Simulation summary

Within DFT (r2SCAN), Y4Mg5Al3 (P-6m2) is found to have a density of 3.28 g/cm³, an energy above competing phases of 34 meV/atom, a cohesive energy of 3.25 eV/atom and a states at Fermi level of 0.71 per eV per atom.
MnOF2 (No. 36) was studied in r2SCAN+rVV10, where its density equals 4.26 g/cm³, its energy above competing phases equals 58 meV/atom and its cohesive energy equals 4.40 eV/atom.
CoMnPdF6 (P312) was studied in r2SCAN+U, where its density equals 4.85 g/cm³ and its energy above competing phases equals 32 meV/atom.
Nb2HfSi (No. 82) was studied in DFT (r2SCAN), where its density equals 9.10 g/cm³, its cohesive energy equals 6.46 eV/atom and its states at Fermi level equals 0.67 per eV per atom.